DFT results

crystal; space group; case; method; remark; net magnetic moment [μB per atom]
orthorhombic Te2 Tl1; Pnnm, #58; -; r²SCAN+rVV10; -; 0.00
tetragonal Mn2 Nb1 Sc1; P4/mmm, #123; -; PBEsol; -; 0.34
monoclinic Al35 Mo1 N36; Cm, #8; -; HSEsol; the magnetic order is undecided; 0.04
Sr2Ca3Ga2; C2/m; -; r²SCAN; -; 0.00
hexagonal manganese carbodiimide (MnCN2); P-6m2, #187; -; r²SCAN; -; 0.00
Ti3NbMo; C2/m; -; r²SCAN; -; 0.00
TaNbRu2Co2Al2; P-4m2; 1 + 1 superlattice; r²SCAN; -; 0.25
monoclinic Cl2 Cs1 F6 Re1; P2_1/c, #14; -; r²SCAN; -; 0.20